DFT results

According to PBEsol+DMFT, SrFe$_{2}$Se$_{4}$ (I4/m) (+1.6% biaxial strain in the (001) plane) has a γ$_{el}$ of 32.221 mJ/(mol K²).
At the PBEsol+DMFT level, CoNiV$_{2}$Sb$_{4}$ (P$\bar{3}$m1) shows a γ$_{el}$ of 24.496 mJ/(mol K²).
According to PBEsol+DMFT, a slab model of the (110) surface of Ti$_{2}$CO (about 8 Å thick, with V for the outermost Ti) has a γ$_{el}$ of 8.684 mJ/(mol K²).
According to PBEsol+DMFT, FeCo$_{4}$In$_{5}$ (P4/mmm) has a γ$_{el}$ of 61.00 mJ/(mol K²).
At the PBEsol+DMFT level, the LaRhAsO (100) surface (P4/nmm) (6.1 Å film) shows a γ$_{el}$ of 4.480 mJ/(mol K²).
According to PBEsol+DMFT, LaScNi$_{2}$Sn$_{2}$ (P$\bar{3}$m1) has a γ$_{el}$ of 7.566 mJ/(mol K²).
At the PBEsol+DMFT level, Nb$_{2}$AgC (R$\bar{3}$m) shows a γ$_{el}$ of 4.800 mJ/(mol K²).
At the PBEsol+DMFT level, WRuCu (I4mm) shows a γ$_{el}$ of 8.133 mJ/(mol K²).
According to PBEsol+DMFT, ZrCoNiSi$_{2}$ (I$\bar{4}$m2) (+2% uniaxial strain along [001], other dimensions held) has a γ$_{el}$ of 18.250 mJ/(mol K²).
At the PBEsol+DMFT level, TaTiW$_{2}$Co$_{8}$ (P3m1) shows a γ$_{el}$ of 48.78 mJ/(mol K²).
According to PBEsol+DMFT, the (010) surface of HfNiP (Pnma) (7.3 Å film) has a γ$_{el}$ of 7.329 mJ/(mol K²).
At the PBEsol+DMFT level, TaFe$_{4}$Pd (F$\bar{4}$3m) shows a γ$_{el}$ of 156.24 mJ/(mol K²).
According to PBEsol+DMFT, V$_{2}$SSe$_{3}$ (Pmm2) has a γ$_{el}$ of 30.282 mJ/(mol K²).
According to PBEsol+DMFT, Co$_{2}$PtSiGe (Amm2) (at 4 GPa) has a γ$_{el}$ of 17.550 mJ/(mol K²).
At the PBEsol+DMFT level, SrNiGa$_{3}$ (I4mm) shows a γ$_{el}$ of 6.535 mJ/(mol K²).
According to PBEsol+DMFT, Co$_{8}$Al$_{3}$B (P422) has a γ$_{el}$ of 132.8 mJ/(mol K²).
According to PBEsol+DMFT, dicobalt silicide (Co2Si) (Fm$\bar{3}$m) has a γ$_{el}$ of 16.962 mJ/(mol K²).
According to PBEsol+DMFT, MgSc$_{3}$Co$_{2}$ (P4/mmm) has a γ$_{el}$ of 17.868 mJ/(mol K²).
At the PBEsol+DMFT level, Au$_{7}$AgCoSn$_{3}$ (Imm2) shows a γ$_{el}$ of 56.05 mJ/(mol K²).
According to PBEsol+DMFT, the Sc$_{5}$CoGa$_{4}$ (110) surface (P4/mmm) (6.8 Å film) has a γ$_{el}$ of 27.02 mJ/(mol K²).
According to PBEsol+DMFT, PdAuCuSn (P$\bar{1}$) has a γ$_{el}$ of 3.400 mJ/(mol K²).
At the PBEsol+DMFT level, HfZrNb$_{2}$N$_{4}$ (P3m1) shows a γ$_{el}$ of 7.200 mJ/(mol K²).
At the PBEsol+DMFT level, FeCoSi (Pnma) shows a γ$_{el}$ of 19.761 mJ/(mol K²).
At the PBEsol+DMFT level, Cr$_{2}$NiGe (P4/mmm) shows a γ$_{el}$ of 10.244 mJ/(mol K²).
At the PBEsol+DMFT level, HfCo$_{2}$Al (P4/mmm) shows a γ$_{el}$ of 12.828 mJ/(mol K²).
In the lab, SiPd2 (P-62m) shows a Sommerfeld coefficient of 1.659 mJ/(mol K²) (low-temperature specific heat). At the PBEsol+DMFT level, SiPd2 (I4/mmm) shows a γ$_{el}$ of 2.064 mJ/(mol K²).
According to PBEsol+DMFT, HgZrPd (P4/nmm) has a γ$_{el}$ of 3.540 mJ/(mol K²).
According to PBEsol+DMFT, CrZn$_{4}$Ir$_{4}$ (Cm) has a γ$_{el}$ of 53.919 mJ/(mol K²).
At the PBEsol+DMFT level, MnCo$_{5}$Ni$_{4}$ (Pmmm) shows a γ$_{el}$ of 136.2 mJ/(mol K²).
At the PBEsol+DMFT level, HfPtNiZn (F$\bar{4}$3m) shows a γ$_{el}$ of 6.200 mJ/(mol K²).
According to PBEsol+DMFT, RhB$_{2}$ (Pmmn) has a γ$_{el}$ of 3.720 mJ/(mol K²).
At the PBEsol+DMFT level, CaPdF$_{5}$ (Immm) shows a γ$_{el}$ of 22.442 mJ/(mol K²).